First-principles data

r²SCAN+D3(BJ)-ATM gives HgZnS₂ in Pmc2₁, #26 a cell volume of 178.3 Å³ and a number of atoms in the cell of 8.
PBE predicts that KV₆Au₄ in Fddd, #70 has a cell volume (88 atoms) of 1650 Å³ and a volume per atom of 18.75 Å³.
r²SCAN predicts that MnFe3Ge2 in P-62m has a unit cell volume (Z = 3) of 230.6 Å³.
MACE-MPA-0 (machine-learned potential) gives La₂ScAlO₆ in P-6m2, #187 a unit cell volume (10 atoms) of 145.4 Å³.
r²SCAN gives Hf₃ZnAl₂ in P4/mmm, #123 a volume of the conventional unit cell of 109.7 Å³ and a number of atoms in the cell of 6.
CAM-B3LYP+SOC predicts that Mg₂Cd₂HgSe₅ in Imm2, #44 has a unit cell volume of 558.3 Å³ and a number of formula units Z of 2.
SevenNet-0 (machine-learned potential) gives CoAgCu₆ in P4/mmm, #123 a unit cell volume (Z = 1) of 100.4 Å³.
r²SCAN+rVV10 predicts that CaO has a unit cell volume (8 atoms) of 109.0 Å³.
r²SCAN gives MgIrSn in Fddd, #70 a unit cell volume (48 atoms) of 911.5 Å³ and a volume per atom of 18.99 Å³.
EAM (force field) gives W3Ag in Immm (remark: doubtful: it relaxed to a cell whose proportions differ from the given one's by over 8%) a cell volume of 132.9 Å³ and a number of formula units Z of 2.
LDA predicts that Mg₂ZrSO₃ in Cm, #8 has a unit cell volume of 204.2 Å³ and a number of atoms in the cell of 14.
PBEsol gives Mn₂CoPd₈ in C2/m, #12 a unit cell volume of 309.3 Å³ and a number of formula units Z of 2.